Calculated properties

formula & symmetry & functional & result \\
\hline
Fe$_4$O$_3$F$_5$ & Cmcm & Boltzmann equation in r2SCAN+U & κ$_C$/(κ$_P$ + κ$_C$) at T = 300 K (r2SCAN+U phonon BTE) 12.58 %; average phonon linewidth-to-frequency ratio at 300 K from the Boltzmann transport equation with r2SCAN+U 2.33 % \\
PtCu$_2$Y$_2$Sr$_2$BaO$_{10}$ & Cm & Boltzmann equation in r2SCAN+U & κ$_C$/(κ$_P$ + κ$_C$) at T = 300 K (r2SCAN+U phonon BTE) 21.32 %; mean relative phonon linewidth at 300 K (r2SCAN+U) 3.5 % \\